DFT results

[r2SCAN+rVV10] I4/mmm SrGa4(112)/P-6m2 TaN(10-10) stack: ideal work of separation = 1.37 J/m2, shortest interatomic distance across the interface = 2.03 Å, Φ(SrGa4) − Φ(TaN) = -1.64 eV
[r2SCAN+rVV10] Pnma CoB(001)/P63/mmc V2AlC(0001) stack: ideal work of separation = 5.26 J/m2, shortest interatomic distance across the interface = 2.07 Å, Φ(CoB) − Φ(V2AlC) = 0.0593 eV
[r2SCAN+rVV10] Fm-3m BaO(100)/P4/nmm BaHCl(001) stack: ideal work of separation = 0.26 J/m2, shortest interatomic distance across the interface = 3.25 Å, interface dipole barrier = -0.10 eV
[r2SCAN+rVV10] P63mc CdSe(0001)A on P-3m1 CaMg2As2(0001): ideal work of separation = 1.09 J/m2, shortest interatomic distance across the interface = 2.65 Å, interface dipole barrier = 0.785 eV
[r2SCAN+rVV10] Im-3m Na(100) on Pm-3m NdCd(110), fit 2: ideal work of separation = 0.797 J/m2, shortest interatomic distance across the interface = 3.10 Å, Φ(Na) − Φ(NdCd) = -0.857 eV
[r2SCAN+rVV10] P2/c ZnWO4(110)/Cmcm MgTi2O5(001) stack: ideal work of separation = 1.33 J/m2, shortest interatomic distance across the interface = 1.96 Å, interface dipole barrier = 1.64 eV
[r2SCAN+rVV10] Fm-3m ZrC(100)/Fm-3m Ni(100) stack: ideal work of separation = 3.42 J/m2, shortest interatomic distance across the interface = 2.33 Å, Φ(ZrC) − Φ(Ni) = -0.81 eV
[r2SCAN+rVV10] I-42d CdGeAs2(100) on I-42d MgGeP2(001): work of separation W_sep = 2.21 J/m2, shortest interatomic distance across the interface = 2.32 Å, interface dipole potential step = -0.36 eV
[r2SCAN+rVV10] P4mm BaTiO3(100)/P4/nmm BaZrN2(001) stack: ideal work of separation = 3.14 J/m2, shortest interatomic distance across the interface = 2.03 Å, interface dipole barrier = 3.39 eV
[r2SCAN+rVV10] Ti(0001)–YF3(010) interface (remark: this method failed a lab check: a work of adhesion's change between two substrates): ideal work of separation = 0.940 J/m2, W_adh (upper limit 2 × metal surface energy) = 0.943 J/m2, contact angle = 127 deg
[r2SCAN+rVV10] R-3m KLaO2(10-14)/P-3m1 La2O3(01-11) stack: ideal work of separation = 0.864 J/m2, shortest interatomic distance across the interface = 2.37 Å, interface dipole barrier = -1.13 eV
[r2SCAN+rVV10] Fm-3m LiI(100)/P4/nmm PrSF(001) stack: ideal work of separation = 0.217 J/m2, shortest interatomic distance across the interface = 2.64 Å, interface dipole barrier = -0.0983 eV